Q: What does MACE-MPA-0 (machine-learned potential) give for HfTiNS in No. 164?
A: The lowest ω_opt(Γ) (< 0 if imaginary) is 70.02 1/cm.

Q: What does DFT-PBEsol give for B19 MoPt (ε_biax = -2.4% in the (010) plane)?
A: The lowest ω_opt(Γ) (< 0 if imaginary) is 97.12 1/cm.

Task: estimate the hybrid DFT (HSE06) result for the Ca-La-Pd-Cu compound CaLaPdCu in No. 38.
Answer: lowest ω_opt(Γ) (< 0 if imaginary) 86.09 1/cm

Q: What does DFT (r2SCAN) give for Mg4SnSe2Te3 in No. 160 (ε_biax = -1% in the (0001) plane)?
A: The lowest ω_opt(Γ) (< 0 if imaginary) is 46.67 1/cm.

Task: estimate the HSEsol result for PTe in No. 139.
Answer: lowest ω_opt(Γ) (< 0 if imaginary) -119.2 1/cm

Task: estimate the rev-vdW-DF2 result for epsilon-indium monoselenide in No. 187 (ε_biax = +2.4% in the (0001) plane).
Answer: lowest ω_opt(Γ) (< 0 if imaginary) 23.34 1/cm

Task: estimate the DFT-PBEsol result for CoIrGe2Si2 in No. 166.
Answer: lowest ω_opt(Γ) (< 0 if imaginary) 87.92 1/cm

Q: What does PET-OMat-S (machine-learned potential) give for the Mn-Pt-Pd compound Mn3PtPd2 in No. 123 (remark: not the ground state)?
A: The lowest ω_opt(Γ) (< 0 if imaginary) is 74.07 1/cm.